Computed values

| Crystal | Method | Result |
|---|---|---|
| yttrium tantalate (001) [P2/c]/sodium magnesium fluoride (010) [Pnma] stack | r2SCAN+rVV10 with HSE06 band edges | Ev(YTaO4) - Ev(NaMgF3) 1.11 eV; Ec(YTaO4) - Ec(NaMgF3) -2.87 eV |
| Cu2MgSiSe4 (110) [Pmn2_1]/AlGaN2 (010) [Pmc2_1] [wurtzite (10-10)] stack | r2SCAN+rVV10 with HSE06 band edges | Ev(Cu2MgSiSe4) - Ev(AlGaN2) 1.89 eV; Ec(Cu2MgSiSe4) - Ec(AlGaN2) -0.39 eV |
| lithium fluoride (100) [Fm-3m]/AgLaOS (001) [P4/nmm] stack, coincidence cell 2 | r2SCAN+rVV10 with HSE06 band edges | Ev(LiF) - Ev(AgLaOS) -5.36 eV; Ec(LiF) - Ec(AgLaOS) 4.09 eV |
| copper gallium sulfide (103) [I-42d]/iron diphosphide (010) [Pnnm] stack | r2SCAN+rVV10 with HSE06 band edges | Ev(CuGaS2) - Ev(FeP2) 0.582 eV; Ec(CuGaS2) - Ec(FeP2) 1.15 eV |
| gallium arsenide (100) [F-43m]/strontium molybdate (001) [I4_1/a] stack | r2SCAN+rVV10 with HSE06 band edges | Ev(GaAs) - Ev(SrMoO4) 4.31 eV; Ec(GaAs) - Ec(SrMoO4) 0.432 eV |
| Fdd2 Sr3As4(010) on Fd-3m Si(100) | r2SCAN+rVV10 with HSE06 band edges | Ev(Sr3As4) - Ev(Si) -0.14 eV; Ec(Sr3As4) - Ec(Si) -0.12 eV |
| copper(I) iodide (110) [F-43m]/zirconia (110) [Pca2_1] stack | r2SCAN+rVV10 with HSE06 band edges | Ev(CuI) - Ev(ZrO2) 2.77 eV; Ec(CuI) - Ec(ZrO2) -0.18 eV |
| R-3m KYS2(10-14) on F-43m GaAs(110) | r2SCAN+rVV10 with HSE06 band edges | Ev(KYS2) - Ev(GaAs) -1.57 eV; Ec(KYS2) - Ec(GaAs) 0.380 eV |
| AlGaAs2 (100) [P-4m2] [zincblende (110)]/boron arsenide (110) [F-43m] stack | r2SCAN+rVV10 with HSE06 band edges | Ev(AlGaAs2) - Ev(BAs) -0.54 eV; Ec(AlGaAs2) - Ec(BAs) -0.54 eV |
| silver zinc tin sulfide (103) [I-42m]/potassium bromate (11-20) [R3m] stack | r2SCAN+rVV10 with HSE06 band edges | Ev(Ag2ZnSnS4) - Ev(KBrO3) 2.46 eV; Ec(Ag2ZnSnS4) - Ec(KBrO3) -1.00 eV |
| I-42d CuAlS2(101) on Pmc21 AlInN2(100) [wurtzite (11-20)] | r2SCAN+rVV10 with HSE06 band edges | Ev(CuAlS2) - Ev(AlInN2) -0.0205 eV; Ec(CuAlS2) - Ec(AlInN2) 0.600 eV |
| F-43m SiC(110) on Pm-3m Sr3BiN(110) | r2SCAN+rVV10 with HSE06 band edges | Ev(SiC) - Ev(Sr3BiN) -0.636 eV; Ec(SiC) - Ec(Sr3BiN) 0.862 eV |